DFT results

| Crystal | Space group | Case | Functional | Result |
|---|---|---|---|---|
| ScInVCl6 | P-31c | - | r²SCAN+U+rVV10 | formation energy from the elements -1.81 eV/atom |
| BiNiPuO6 | P-31c | - | r²SCAN+U | density of states effective mass for electrons 2.7 m₀; CB effective density of states at 300 K 1.1e+20 cm^-3; energy separation to the next conduction band of the same spin 0.11 eV; effective mass (holes) 2.3 m₀; hole density-of-states effective mass 4.4 m₀; effective valence band density of states (300 K) 2.3e+20 cm^-3 |
| Cs2NaLi3As2 | Pm | neutral antisite Na on the As sublattice (NaAs) (next to 4 Li and 2 Na), 32-atom supercell, elemental reference states | PET-OMat-S (machine-learned potential) | defect formation enthalpy ΔH_f 3.46 eV |
| Li3Hf9Ni3Pd5PtAl3Sn6 | Cm | - | hybrid DFT (HSE06) | calculated SOC-corrected band gap 0.71 eV |
| Zr5MnSb3(10-10) slab | P-62m | outermost layer Sb, subsurface Sb and 2 Zr | DFT (r2SCAN) | surface energy γ 1.13 J m⁻² |
| Pca21 CoAsS(010)/P-43m Cu3VSe4(100) heterostructure | - | - | r²SCAN+rVV10 with HSE06 band edges | valence band offset E_v(CoAsS) − E_v(Cu3VSe4) -0.12 eV; conduction band offset E_c(CoAsS) − E_c(Cu3VSe4) -0.03 eV |
| Li4Ba2TlBi3 | P-4m2 | - | r²SCAN+rVV10 | average Li Bader charge 0.85 e; average Ba Bader charge 1.26 e; average Tl Bader charge -0.56 e; average Bi Bader charge -1.79 e |
| SrRh4B | P6/mmm | - | DFT (r2SCAN) | electron occupation of the 4d subshell per rhodium atom 8.3; DOS-weighted average of E − E_F over occupied Rh 4d states -2.48 eV; electron occupation of the 2p subshell per boron atom 2.4; DOS-weighted average of E − E_F over occupied B 2p states -4.41 eV |